LiRhS₂ (No. 164), calculated at 300 K by r²SCAN → lattice thermal conductivity 10 W/(m K), isotopically pure lattice thermal conductivity 10 W/(m K), lattice thermal conductivity in 100 nm grains 7.6 W/(m K), lattice thermal diffusivity 4.4 mm²/s, isochoric heat capacity 2.33 MJ/(m³ K), heat capacity weighted anharmonic linewidth percent of frequency 2.3
AgScTe₂ (No. 164), calculated at 300 K by r2SCAN+rVV10 → lattice thermal conductivity (a) 1.1 W/(m K), lattice thermal conductivity (b) 1.1 W/(m K), lattice thermal conductivity (c) 0.81 W/(m K)
Ba2SeS (R-3m), at 600 K by r2SCAN+rVV10 → lattice thermal conductivity 2.5 W/(m K), isotopically pure lattice thermal conductivity 2.5 W/(m K), lattice thermal conductivity in 100 nm grains 1.9 W/(m K), lattice thermal diffusivity 2.1 mm²/s, isochoric heat capacity 1.20 MJ/(m³ K), heat capacity weighted anharmonic linewidth percent of frequency 4.1
Au₂BaSe₄Si (No. 23), calculated at 600 K by r2SCAN+rVV10 → lattice thermal conductivity (a) 0.81 W/(m K), lattice thermal conductivity (b) 0.28 W/(m K), lattice thermal conductivity (c) 0.54 W/(m K)